Simulation summary

Crystal	Space group	Case	Functional	Remark	γ_surf [J/m^2]
D022 NbAl3	I4/mmm, No. 139	(110) slab	DFT-r2SCAN	-	2.1
UO3	P212121	(110) surface	DFT-r2SCAN	-	0.6
W2Re3O2N8H5	Cm, No. 8	(100) slab	r2SCAN+rVV10	may be polar	5.3
YBi2Cu3O3Se3	Pmmn	(302) surface	DFT-r2SCAN	-	0.5
Ca2Cu9Zn8	R-3m	(01-11) surface	DFT-r2SCAN	-	1.3
CuRu2O6	P321, No. 150	(11-21) slab	DFT-r2SCAN	-	1.2
La3Ni4Al7	C2/m, No. 12	(20-1) slab, spin-restricted	r2SCAN+rVV10	-	1.4
In2PAs	Pmn21	(110) surface, 8.2 Å film	HISS	doubtful: it includes the strain energy of another functional's geometry	0.9
Ti4Al	Imma, No. 74	(100) slab	DFT-r2SCAN	-	1.9
LiMg2InTe4	I-4	(110) surface	r2SCAN+rVV10	may be polar	0.5
WGe2	Pnma, No. 62	(100) slab, slab thickness = 6.4 Å	DFT-r2SCAN	-	1.9
TaNb2O3	P4/mmm, No. 123	(001) slab	DFT-r2SCAN	-	1.7
Ti5Nb3SnO	C2221, No. 20	(031) slab	DFT-PBEsol	-	2.2
HfZr2Ge	P42/n, No. 86	(210) slab	DFT-r2SCAN	-	1.9
HfRu3	Pm-3m, No. 221	(110) slab	DFT-r2SCAN	-	2.4
Sc2Hf4Re9Al3	R-3m, No. 166	(11-29) slab	DFT-r2SCAN	-	2.8
VMnNiPt	Pmmm, No. 47	(111) slab, outermost layer VMnNiPt, subsurface VMnNiPt	DFT-r2SCAN	-	2.1
Zr3O2	R-3c, No. 167	(11-23) slab	DFT-r2SCAN	-	1.7
AgZn2GaS4	Pmn21, No. 31	(010) slab	DFT-r2SCAN	-	0.4
Fe5Ga	Cmmm, No. 65	(021) slab	DFT-r2SCAN	-	2.2
Ti7Ta3C8	Pm	(203) surface	DFT-PBEsol	-	2.2
Mn3Co3Ga2	R3m, No. 160	(11-26) slab	DFT-r2SCAN	-	2.2
Zr2Nb3Fe7	P-3m1, No. 164	(10-10) slab	DFT-PBEsol	-	2.7
Mg2PtSn2O8	C2/m, No. 12	(100) slab	DFT-r2SCAN	-	0.7